DFT results

Formula & Symmetry & Theory & Result \\
\hline
Zr3RuLiZn & I4/mmm & PBEsol & cell volume 420.4 Å³; number of formula units Z 4 \\
ordered Pb$_3$MgTe$_{0.5}$S$_{0.5}$Se$_3$ & I4mm & r²SCAN & cell volume 896.6 Å³; number of atoms in the cell 32 \\
Pt$_3$Se$_4$ & R$\bar{3}$m & r2SCAN+rVV10 & cell volume (hexagonal axes) 421.8 Å³; number of atoms in the cell 21 \\
Cd$_{15}$Pt & P$\bar{6}$m2 & PBEsol & cell volume 317.3 Å³; number of formula units Z 1 \\